Calculated properties

| Crystal | Space group | System | measured | Method | Remark | Electron effective mass [electron masses] |
|---|---|---|---|---|---|---|
| CaCP2 | R-3m, rhombohedral | - | - | DFT (PBEsol) | doubtful | 0.23 |
| LaYO3 | P3m1, trigonal | - | - | DFT (PBEsol) | - | 0.97 |
| Ga4AsP3 | P-43m, cubic | - | - | DFT-LDA | - | 0.27 |
| Mg2PI | R-3m, rhombohedral | - | - | r2SCAN meta-GGA | - | 0.48 |
| Li8PbO6 | R-3 | - | - | DFT-LDA | - | 0.71 |
| cubic AlP | - | -1.5% biaxial strain in the (001) plane | - | DFT (PBE) | - | 0.33 |
| GaAl3N4 | I-42m, tetragonal | -3% biaxial strain in the (100) plane | - | GLLB-SC | - | 0.34 |
| Zn3SSe2 | P3m1, trigonal | - | - | PBE+D3(BJ) | - | 0.13 |
| InAl2P2As | P3m1, trigonal | - | - | revPBE+D3(BJ) | - | 0.35 |
| BN | P-6m2, hexagonal | 2D sheet, 2 layers | - | PW91 | doubtful | 0.51 |
| YAlN2 | P3m1, trigonal | -3% biaxial strain in the (0001) plane | - | r2SCAN meta-GGA | - | 0.27 |
| Al5Sb4Bi | R3m, rhombohedral | - | - | DFT (PBE) | - | 0.05 |
| SnGe3Si2N8 | Pm, monoclinic | - | - | GLLB-SC | - | 0.30 |
| β-Li3Sb | - | - | - | DFT (PBEsol) | - | 0.36 |
| rutile SnO2 | P42/mnm | -1.5% biaxial strain in the (001) plane | unstrained SnO2 (P42/mnm): electron mass 0.3 m_e (density-of-states) | DFT (PBEsol) | - | 0.18 |
| SnSi2O6 | C2 | - | - | DFT (PBEsol) | - | 0.57 |
| NaLi3Te2 | Pn-3m, cubic | - | - | DFT (PBEsol) | - | 0.37 |
| CdI2 | Pmma, orthorhombic | - | - | r2SCAN meta-GGA | - | 0.52 |
| SnSi6C7 | R3m, rhombohedral | - | - | GFN1-xTB (tight binding) | - | 0.74 |
| Cu2O | Pn-3m | -0.5% biaxial strain in the (001) plane | unstrained Cu2O (cuprite, Pn-3m): electron mass 0.99 m_e (polaron mass, before polaron correction) | DFT (PBEsol) | - | 0.94 |
| YGaN2 | P-4m2, tetragonal | -3% biaxial strain in the (001) plane, other dimensions held | - | DFT (PBEsol) | - | 0.24 |
| Li5BiO5 | C2/m, monoclinic | - | - | r2SCAN meta-GGA | - | 0.60 |
| CuInO2 | R-3m, rhombohedral | on the lattice of CuRhO2 | - | DFT (PBEsol) | - | 0.53 |
| AlB2N2P | P3m1, trigonal | - | - | r²SCAN+SOC | doubtful: the gap is so narrow that the bands may be inverted | 0.40 |
| HfZrO4 | C2/m | sheet, 2 layers | - | PBE+D3(BJ) | - | 1.52 |
| MnZnCl2Br2 | C2/m | - | - | DFT-LDA | doubtful | 1.39 |
| Na2OsO4 | P-62m, hexagonal | -3.6% biaxial strain in the (0001) plane | - | DFT (PBE) | doubtful: the gap is so narrow that the bands may be inverted | 8.12 |
| antifluorite Rb2Se | Fm-3m | -1.2% biaxial strain in the (001) plane | - | GLLB-SC | - | 0.40 |
| C | Fd-3m | -0.8% biaxial strain in the (001) plane | unstrained C (diamond, Fd-3m): electron mass 0.386 m_e (single crystal, conductivity, time-resolved cyclotron resonance) | revPBE | - | 0.40 |
| La2O2Te | I4/mmm, tetragonal | - | - | r²SCAN+rVV10 | - | 1.59 |
| mixed-valence perovskite CsAuI3 | - | - | - | revPBE+D3(BJ) | - | 0.15 |
| Ga5AlN6 | Cm, monoclinic | -3.6% uniaxial strain along [010], other dimensions held | - | DFT-LDA | - | 0.21 |